## ordered Cu₃In₀.₅Ga₀.₅ (#25)
r2SCAN results
unscreened free-electron (Drude) plasma energy: 8.14 eV
minimum unscreened plasma energy over polarizations: 7.64 eV
lowest volume plasmon energy Ep: 12.94 eV
localised surface plasmon Q factor (−ε1/ε2) for 633 nm light: 3.4
fraction of incident sunlight absorbed by an opaque specimen: 21 %
daylight transmittance of a 10 nm film: 57 %

## Ru6GaAl5 (Immm)
r2SCAN results
unscreened free-electron (Drude) plasma energy: 6.86 eV
minimum unscreened plasma energy over polarizations: 6.63 eV
lowest volume plasmon energy Ep: 2.17 eV
spectral width of the transmission window above the plasmon: 0.00 eV
localised surface plasmon Q factor (−ε1/ε2) for 633 nm light: 1.4
fraction of incident sunlight absorbed by an opaque specimen: 30 %

## InIr₂La₆ (#12)
r2SCAN results
unscreened free-electron (Drude) plasma energy: 2.59 eV
minimum unscreened plasma energy over polarizations: 2.28 eV
lowest volume plasmon energy Ep: 10.98 eV
localised surface plasmon Q factor (−ε1/ε2) for 633 nm light: 0.18
fraction of incident sunlight absorbed by an opaque specimen: 40 %
daylight transmittance of a 10 nm film: 25 %

## YZrMn4Ge4 (P4/mmm)
r2SCAN results
unscreened free-electron (Drude) plasma energy: 2.08 eV
minimum unscreened plasma energy over polarizations: 1.87 eV
lowest volume plasmon energy Ep: 16.58 eV
fraction of incident sunlight absorbed by an opaque specimen: 50 %
daylight transmittance of a 10 nm film: 27 %
hyperbolic spectral bandwidth Δ(ħω): 0.00 eV

## NiBa₂SbN (#123)
r²SCAN+rVV10 results
unscreened free-electron (Drude) plasma energy: 3.91 eV
minimum unscreened plasma energy over polarizations: 0.79 eV
lowest volume plasmon energy Ep: 9.35 eV
onset of interband transitions: 0.92 eV
fraction of incident sunlight absorbed by an opaque specimen: 56 %
daylight transmittance of a 10 nm film: 55 %

## Zn₂Mg₃As₄ (#12)
r2SCAN results
unscreened free-electron (Drude) plasma energy: 2.02 eV
minimum unscreened plasma energy over polarizations: 1.55 eV
lowest volume plasmon energy Ep: 15.81 eV
fraction of incident sunlight absorbed by an opaque specimen: 66 %
daylight transmittance of a 10 nm film: 44 %
hyperbolic spectral bandwidth Δ(ħω): 0.04 eV

## Ir₃TiCa₂Ge₄ (#115)
r2SCAN results
unscreened free-electron (Drude) plasma energy: 4.32 eV
minimum unscreened plasma energy over polarizations: 2.27 eV
lowest volume plasmon energy Ep: 17.48 eV
localised surface plasmon Q factor (−ε1/ε2) for 633 nm light: 0.39
fraction of incident sunlight absorbed by an opaque specimen: 40 %
daylight transmittance of a 10 nm film: 31 %

## HfZrBiP (P-3m1)
r2SCAN results
unscreened free-electron (Drude) plasma energy: 2.44 eV
minimum unscreened plasma energy over polarizations: 2.25 eV
lowest volume plasmon energy Ep: 18.20 eV
fraction of incident sunlight absorbed by an opaque specimen: 48 %
daylight transmittance of a 10 nm film: 26 %
hyperbolic spectral bandwidth Δ(ħω): 0.00 eV

## IrZnBi (I4/mmm)
r2SCAN results
unscreened free-electron (Drude) plasma energy: 4.68 eV
minimum unscreened plasma energy over polarizations: 4.23 eV
lowest volume plasmon energy Ep: 16.78 eV
localised surface plasmon Q factor (−ε1/ε2) for 633 nm light: 0.17
fraction of incident sunlight absorbed by an opaque specimen: 39 %
daylight transmittance of a 10 nm film: 21 %

## SnInPt₂Ba (#129)
r2SCAN results
unscreened free-electron (Drude) plasma energy: 4.25 eV
minimum unscreened plasma energy over polarizations: 2.46 eV
lowest volume plasmon energy Ep: 11.04 eV
localised surface plasmon Q factor (−ε1/ε2) for 633 nm light: 0.91
fraction of incident sunlight absorbed by an opaque specimen: 36 %
daylight transmittance of a 10 nm film: 39 %

## Co₂CaSi (#166)
r2SCAN results
unscreened free-electron (Drude) plasma energy: 4.30 eV
minimum unscreened plasma energy over polarizations: 0.68 eV
lowest volume plasmon energy Ep: 13.71 eV
fraction of incident sunlight absorbed by an opaque specimen: 49 %
daylight transmittance of a 10 nm film: 34 %
hyperbolic spectral bandwidth Δ(ħω): 0.65 eV

## CuPt₅Mg₆ (#10)
r2SCAN results
unscreened free-electron (Drude) plasma energy: 6.01 eV
minimum unscreened plasma energy over polarizations: 5.15 eV
lowest volume plasmon energy Ep: 15.73 eV
localised surface plasmon Q factor (−ε1/ε2) for 633 nm light: 0.68
fraction of incident sunlight absorbed by an opaque specimen: 29 %
daylight transmittance of a 10 nm film: 27 %

## GaY₂Si₂ (#71)
r2SCAN results
unscreened free-electron (Drude) plasma energy: 4.40 eV
minimum unscreened plasma energy over polarizations: 3.12 eV
lowest volume plasmon energy Ep: 14.76 eV
fraction of incident sunlight absorbed by an opaque specimen: 46 %
daylight transmittance of a 10 nm film: 23 %
hyperbolic spectral bandwidth Δ(ħω): 0.00 eV

## ordered Ba₀.₅Sr₀.₅Zn₅ (#47)
r2SCAN results
unscreened free-electron (Drude) plasma energy: 5.18 eV
minimum unscreened plasma energy over polarizations: 4.29 eV
lowest volume plasmon energy Ep: 11.04 eV
localised surface plasmon Q factor (−ε1/ε2) for 633 nm light: 0.19
fraction of incident sunlight absorbed by an opaque specimen: 31 %
daylight transmittance of a 10 nm film: 15 %

## Ni₅CrSb (#123)
r2SCAN results
unscreened free-electron (Drude) plasma energy: 3.22 eV
minimum unscreened plasma energy over polarizations: 2.94 eV
lowest volume plasmon energy Ep: 13.52 eV
localised surface plasmon Q factor (−ε1/ε2) for 633 nm light: 0.45
fraction of incident sunlight absorbed by an opaque specimen: 33 %
daylight transmittance of a 10 nm film: 18 %

## BiSr₂Sb₂ (#71)
r²SCAN+rVV10 results
unscreened free-electron (Drude) plasma energy: 4.36 eV
minimum unscreened plasma energy over polarizations: 1.14 eV
lowest volume plasmon energy Ep: 11.47 eV
fraction of incident sunlight absorbed by an opaque specimen: 53 %
hyperbolic spectral bandwidth Δ(ħω): 0.51 eV

## GaCr₃Nb₂ (#166)
r2SCAN results
unscreened free-electron (Drude) plasma energy: 4.24 eV
minimum unscreened plasma energy over polarizations: 4.12 eV
lowest volume plasmon energy Ep: 20.69 eV
fraction of incident sunlight absorbed by an opaque specimen: 37 %
daylight transmittance of a 10 nm film: 13 %
hyperbolic spectral bandwidth Δ(ħω): 0.00 eV

## In₂Ca₃Ge₃ (#63)
r2SCAN results
unscreened free-electron (Drude) plasma energy: 1.97 eV
minimum unscreened plasma energy over polarizations: 1.68 eV
lowest volume plasmon energy Ep: 12.90 eV
fraction of incident sunlight absorbed by an opaque specimen: 47 %
daylight transmittance of a 10 nm film: 16 %
hyperbolic spectral bandwidth Δ(ħω): 0.00 eV

## AgMgBaSb₂ (#119)
r²SCAN+rVV10 results
unscreened free-electron (Drude) plasma energy: 3.32 eV
minimum unscreened plasma energy over polarizations: 2.58 eV
lowest volume plasmon energy Ep: 11.44 eV
fraction of incident sunlight absorbed by an opaque specimen: 59 %
daylight transmittance of a 10 nm film: 40 %
hyperbolic spectral bandwidth Δ(ħω): 0.00 eV

## Zr₃SiC (#63)
r2SCAN results
unscreened free-electron (Drude) plasma energy: 3.79 eV
minimum unscreened plasma energy over polarizations: 2.95 eV
lowest volume plasmon energy Ep: 17.85 eV
fraction of incident sunlight absorbed by an opaque specimen: 50 %
daylight transmittance of a 10 nm film: 29 %
hyperbolic spectral bandwidth Δ(ħω): 0.00 eV

## AlPtY (#62)
r2SCAN results
unscreened free-electron (Drude) plasma energy: 3.57 eV
minimum unscreened plasma energy over polarizations: 2.86 eV
lowest volume plasmon energy Ep: 15.09 eV
localised surface plasmon Q factor (−ε1/ε2) for 633 nm light: 0.18
fraction of incident sunlight absorbed by an opaque specimen: 42 %
daylight transmittance of a 10 nm film: 31 %

## ZrMo4 (I4/m)
r2SCAN results
unscreened free-electron (Drude) plasma energy: 6.51 eV
minimum unscreened plasma energy over polarizations: 6.21 eV
lowest volume plasmon energy Ep: 10.95 eV
localised surface plasmon Q factor (−ε1/ε2) for 633 nm light: 0.12
fraction of incident sunlight absorbed by an opaque specimen: 33 %
daylight transmittance of a 10 nm film: 15 %

## RuMn₂V₃ (#123)
r2SCAN results
unscreened free-electron (Drude) plasma energy: 4.10 eV
minimum unscreened plasma energy over polarizations: 3.66 eV
fraction of incident sunlight absorbed by an opaque specimen: 42 %
daylight transmittance of a 10 nm film: 19 %
interband ε2 averaged over 800–2500 nm: 42

## Rh2Ga5 (C2/c)
r2SCAN results
unscreened free-electron (Drude) plasma energy: 3.08 eV
minimum unscreened plasma energy over polarizations: 2.45 eV
lowest volume plasmon energy Ep: 15.93 eV
fraction of incident sunlight absorbed by an opaque specimen: 44 %
daylight transmittance of a 10 nm film: 20 %
hyperbolic spectral bandwidth Δ(ħω): 0.00 eV

## Ti₂Mg (#139)
r2SCAN results
unscreened free-electron (Drude) plasma energy: 2.82 eV
minimum unscreened plasma energy over polarizations: 2.16 eV
lowest volume plasmon energy Ep: 12.72 eV
fraction of incident sunlight absorbed by an opaque specimen: 40 %
daylight transmittance of a 10 nm film: 15 %
hyperbolic spectral bandwidth Δ(ħω): 0.00 eV

## Al₅Zn₃ (#2)
r2SCAN results
unscreened free-electron (Drude) plasma energy: 7.39 eV
minimum unscreened plasma energy over polarizations: 6.51 eV
lowest volume plasmon energy Ep: 14.67 eV
localised surface plasmon Q factor (−ε1/ε2) for 633 nm light: 1.8
fraction of incident sunlight absorbed by an opaque specimen: 12 %
daylight transmittance of a 10 nm film: 8 %

## PdY₆P₂Se₃ (#12)
r2SCAN results
unscreened free-electron (Drude) plasma energy: 2.61 eV
minimum unscreened plasma energy over polarizations: 2.15 eV
lowest volume plasmon energy Ep: 16.01 eV
fraction of incident sunlight absorbed by an opaque specimen: 57 %
daylight transmittance of a 10 nm film: 64 %
hyperbolic spectral bandwidth Δ(ħω): 0.00 eV

## Al₄Pt₃La₂Si (#115)
r2SCAN results
unscreened free-electron (Drude) plasma energy: 3.96 eV
minimum unscreened plasma energy over polarizations: 2.00 eV
lowest volume plasmon energy Ep: 14.70 eV
localised surface plasmon Q factor (−ε1/ε2) for 633 nm light: 0.16
fraction of incident sunlight absorbed by an opaque specimen: 39 %
daylight transmittance of a 10 nm film: 30 %

## Ga₂Pd₄La₃ (#12)
r2SCAN results
unscreened free-electron (Drude) plasma energy: 3.17 eV
minimum unscreened plasma energy over polarizations: 2.44 eV
lowest volume plasmon energy Ep: 11.50 eV
localised surface plasmon Q factor (−ε1/ε2) for 633 nm light: 0.43
fraction of incident sunlight absorbed by an opaque specimen: 41 %
daylight transmittance of a 10 nm film: 37 %

## BaRhAuSb2 (P4/nmm)
r²SCAN+rVV10 results
unscreened free-electron (Drude) plasma energy: 4.62 eV
minimum unscreened plasma energy over polarizations: 3.47 eV
lowest volume plasmon energy Ep: 12.24 eV
localised surface plasmon Q factor (−ε1/ε2) for 633 nm light: 0.13
fraction of incident sunlight absorbed by an opaque specimen: 45 %
daylight transmittance of a 10 nm film: 40 %

## Pd₃ZrSr₂Sb₄ (#115)
r2SCAN results
unscreened free-electron (Drude) plasma energy: 3.28 eV
minimum unscreened plasma energy over polarizations: 0.89 eV
lowest volume plasmon energy Ep: 13.54 eV
fraction of incident sunlight absorbed by an opaque specimen: 53 %
daylight transmittance of a 10 nm film: 36 %
hyperbolic spectral bandwidth Δ(ħω): 0.77 eV

## Cu₄Zr₂ScSi₄ (#71)
r2SCAN results
unscreened free-electron (Drude) plasma energy: 3.25 eV
minimum unscreened plasma energy over polarizations: 2.53 eV
lowest volume plasmon energy Ep: 16.98 eV
fraction of incident sunlight absorbed by an opaque specimen: 48 %
daylight transmittance of a 10 nm film: 21 %
hyperbolic spectral bandwidth Δ(ħω): 0.00 eV